Simulation summary

Crystal, Space group, Functional, Result
willemite-II silicon nitride, No. 220, MACE-MPA-0+D3(BJ) (machine-learned potential), unit cell volume 268.2 Å³; number of formula units Z 4; volume per atom 9.579 Å³
Mg2SbN, P2/m, r2SCAN, cell volume 140.8 Å³; number of atoms in the cell 8
Hf₂B, No. 187, r2SCAN, unit cell volume (72 atoms) 1155 Å³
Sr2LaYAg2Se6, Cm, PBEsol, unit cell volume (Z = 2) 624.1 Å³
Mg2InAl3O8, Cm, SevenNet-0 (machine-learned potential), cell volume (28 atoms) 301.1 Å³
ZnPb₃S₃Se, No. 160, optB86b-vdW, unit-cell volume (hexagonal axes) 581.4 Å³; number of atoms in the cell 24; volume per atom 24.22 Å³
Zn₄InScO₇, No. 194, r2SCAN, unit cell volume 320.4 Å³; number of formula units Z 2
InGaN₂, No. 166, PBEsol, cell volume V (hexagonal axes) 131.8 Å³; number of formula units Z 3